First-principles data

* sodium strontium yttrium hydride (NaSrYH6) (P3), temperature: 600: self-consistent phonons (a learned potential corrected by r²SCAN, on DFT's structure as the potential relaxed it when warm) vibrational entropy at 600 K from SCPH with an r2SCAN-corrected machine-learning potential 227.7 J/(mol K), lowest temperature of dynamical stability from SCPH with an r2SCAN-corrected MLIP 0.0 K, lattice anharmonicity σ at 600 K (SCPH with an r²SCAN-corrected force field, zero-point effects omitted) 0.37